Crystal; Space group; Theory; Result
tetragonal Al1 Ga3 Y2 Zn4; P-4m2, #115; DFT-r2SCAN; "unscreened free-carrier plasma energy ħω_p 4.70 eV; minimum principal-axis bare plasma energy ħω_p,min 3.82 eV; lowest-energy plasmon 13.91 eV; opaque-surface solar absorptance α_sol 41 %; luminous transmittance of a 10 nm thick film 18 %; hyperbolic window width 0.00 eV"
monoclinic S1 Te2 Y6; P21/c, #14; DFT-r2SCAN; "mass per unit volume 5.35 g/cm^3; E_hull (compound itself excluded from the hull) 42 meV/atom; E_coh per atom 4.75 eV/atom; DOS at the Fermi level 0.48 per eV per atom"